SrCa5S2Se4 (C2/m) by DFT (r2SCAN) => Sr–neighbour distance averaged over the 6 closest atoms 3.026 Å, Ca–neighbour distance averaged over the 6 closest atoms 2.945 Å